Simulation summary

Within SCAN+rVV10, KGaO$_2$ (potassium metagallate) [P6$_3$/mmc, #194] is found to have a unit-cell volume (Z = 2) of 95.66 Å³ and a volume per atom of 11.96 Å³.

AuAl$_3$As$_2$Se$_2$ [P-4m2, #115] was studied in SevenNet-0 (machine-learned potential), where its unit-cell volume (Z = 1) equals 194.4 Å³.

Within HSE, FeSi$_2$ (iron disilicide) [Cmce, #64] is found to have a unit-cell volume (Z = 16) of 578.1 Å³ and a volume per atom of 12.04 Å³.

AgSbSe$_2$ (silver antimony selenide) [P3m1, #156] was studied in DFT-LDA, where its unit-cell volume equals 112.2 Å³, its number of atoms in the cell equals 4 and its volume per atom equals 28.05 Å³.

Within optPBE-vdW, PoTeSe$_4$ [C2, #5] is found to have a unit-cell volume of 722.3 Å³ and a number of atoms in the cell of 24.

Ag$_3$TaSe$_4$ [P-43m, #215] was studied in r2SCAN+rVV10, where its unit-cell volume (8 atoms) equals 232.8 Å³.

Within r2SCAN+SOC, alpha-Ta2C [P-3m1] is found to have a unit-cell volume (3 atoms) of 41.36 Å³.

Ta$_2$WTe [P4/nmm, #129] was studied in GGA-PBE, where its unit-cell volume (8 atoms) equals 165.5 Å³.

Within GGA-PBEsol, Cu$_2$ClBr [Pmc2$_1$, #26] is found to have a unit-cell volume of 161.0 Å³, a number of formula units Z of 2 and a volume per atom of 20.13 Å³.

Within GGA-PBE, Pb2HfTiO6 [R3m] is found to have a unit-cell volume (hexagonal axes) of 407.1 Å³, a number of atoms in the cell of 30 and a volume per atom of 13.57 Å³.

Within MACE-MPA-0 (machine-learned potential), Cd$_4$ZrSc$_3$Bi$_4$ [I-42m, #121] is found to have a unit-cell volume of 625.3 Å³ and a number of atoms in the cell of 24.

tetragonal double perovskite Sr$_2$GaSbO$_6$ was studied in r²SCAN, where its unit-cell volume (Z = 2) equals 244.0 Å³.

Within r2SCAN+SOC, Ta$_4$Nb$_2$C$_3$ [P3m1, #156] is found to have a unit-cell volume of 125.1 Å³ and a number of atoms in the cell of 9.

PbAl2SnO6 [I-42m] was studied in r²SCAN, where its unit-cell volume (20 atoms) equals 211.0 Å³ and its volume per atom equals 10.55 Å³.

Within r²SCAN, Lu$_2$NO [Imma, #74] is found to have a unit-cell volume of 417.2 Å³ and a number of atoms in the cell of 32.

Within GGA-PBEsol, MgAl$_2$N [P6$_3$/mmc, #194] is found to have a unit-cell volume of 106.8 Å³, a number of atoms in the cell of 8 and a volume per atom of 13.35 Å³.